Calculated properties

Cu₃PSe₄ (copper selenophosphate) [Pmn2₁, No. 31], (110) surface plane, CuSe termination above CuSe and Cu, from the bulk band edges by r2SCAN => surface electron affinity (EA) 4.3 eV
Ba₄AgIn₃ [P4/mmm, No. 123] by r2SCAN => net magnetic moment μ 0.0 Bohr magnetons per atom
CrRh9Ir2 [P4/mmm] by r²SCAN + spin-orbit coupling => magnetic anisotropy constant K 0.88 MJ/m³, magnetocrystalline anisotropy energy 0.91 meV per magnetic atom, spin magnetisation 0.10 T
ScAu₄ZnAl₂ [R-3m, No. 166] by r2SCAN => volume 17 Å3/atom
Ba4Os6O18Cl [I23] by r2SCAN => 5p-projected electron count per Ba site in the occupied bands 5.9, band center ε_5p − EF of occupied Ba states -12.07 eV, 5d-projected electron count per Os site in the occupied bands 5.4, band center ε_5d − EF of occupied Os states -4.93 eV, 2p-projected electron count per O site in the occupied bands 4.9, band center ε_2p − EF of occupied O states -4.71 eV
amorphous Si81H19 at 2.291 g/cm³ by r²SCAN+rVV10 (remark: a learned potential made the glass) => harmonic cV at 500 K 0.921 J g⁻¹ K⁻¹, harmonic cV at 600 K 0.956 J g⁻¹ K⁻¹
Ba₂SmInTe₅ [Cmc2₁, No. 36] by revPBE => E_f -1.3 eV atom⁻¹
Tl₂BaWF₈ [P-1, No. 2] by r²SCAN+U shifted to the HSE06 gap => static index of refraction (electronic only) 1.74, electronic part of the relative permittivity (εel) 3.01, refractive index at 589 nm 1.79, static electronic birefringence 0.059, birefringence at 589 nm 0.102, lowest photon energy with direct absorption coefficient α_dir ≥ 1 μm⁻¹ 2.25 eV